DFT results

DFT (LDA) run on GaSBr (space group Pmn21) finished: unit cell volume = 141.4 Å³, number of formula units Z = 2
DFT (r2SCAN) run on MoO8TaV (space group Cm) finished: unit cell volume = 293.8 Å³, number of formula units Z = 2
r²SCAN+rVV10 run on ordered BiBr0.5Cl3.5 (space group Imm2) finished: cell volume V = 554.2 Å³, number of atoms in the cell = 20
MACE-MPA-0 (machine-learned potential) run on half-Heusler BiNdNi finished: conventional cell volume = 290.7 Å³, number of atoms in the cell = 12